DFT results

We ran DFT-HSE06 on Al4CdAsP3S (Pm, no. 6) (remark: doubtful: it includes the strain energy of another functional's geometry) and found that its CdAl4P4S–CdAl4As4S mixing energy (R3m endmembers as reference) is 2.266 meV per atom.